formula; symmetry; method; result
hexagonal titanium nickel arsenide TiNiAs; #189; DFT-r2SCAN; "unit cell volume (9 atoms) 123.3 Å³; volume per atom 13.70 Å³"
cubic ordered AlAs0.25P0.75; #215; GFN1-xTB (tight binding); "volume of the unit cell 171.4 Å³; number of atoms in the cell 8"
rhombohedral TaTiBaNaO6; #160; DFT-r2SCAN; cell volume (hexagonal axes, 30 atoms) 377.7 Å³
tetragonal intermetallic FePtNi6; #123; DFT-PBEsol; "cell volume 89.16 Å³; number of atoms in the cell 8; volume per atom 11.15 Å³"
trigonal strontium bismuth oxide SrBi2O6; #162; r²SCAN+rVV10; "cell volume (Z = 1) 142.0 Å³; volume per atom 15.78 Å³"
TlAgTeF6; P3; DFT-r2SCAN; volume of the unit cell (9 atoms) 153.9 Å³
trigonal NiS2O6F2; #147; r²SCAN+U+rVV10; "conventional cell volume 138.4 Å³; number of formula units Z 1"
trigonal magnesium zinc selenide MgZn2Se3; #156; MACE-MPA-0 (machine-learned potential); "unit cell volume (6 atoms) 149.3 Å³; volume per atom 24.89 Å³"